Simulation summary

trigonal Mg6TeSe5 (P31m, no. 157) was studied in DFT (PBEsol), where its cell volume equals 326.7 Å³, its number of formula units Z equals 1 and its volume per atom equals 27.23 Å³.
Hf3Zr2 (C2/m) was studied in DFT (PBE), where its cell volume equals 457.7 Å³ and its number of formula units Z equals 4.
Nb2Sn3Te10 (C2/m) was studied in rVV10, where its cell volume equals 954.5 Å³ and its number of formula units Z equals 2.
tetragonal BaZnF4 (barium zinc fluoride) (I41/a, no. 88) was studied in r2SCAN meta-GGA, where its cell volume (24 atoms) equals 398.9 Å³.
Within PBE+U, monoclinic TlV3O2F6 (P21/c, no. 14) is found to have a cell volume (Z = 2) of 324.0 Å³.
cubic ScCo2 (Fd-3m, no. 227) was studied in B3LYP, where its cell volume (24 atoms) equals 361.4 Å³ and its volume per atom equals 15.06 Å³.
monoclinic ordered BeZn1.5Cd0.5SeTe2 (C2, no. 5) was studied in vdW-DF2, where its cell volume (24 atoms) equals 677.0 Å³.
ZnMo6Te6 (C2) was studied in r2SCAN+rVV10, where its cell volume (26 atoms) equals 659.4 Å³ and its volume per atom equals 25.36 Å³.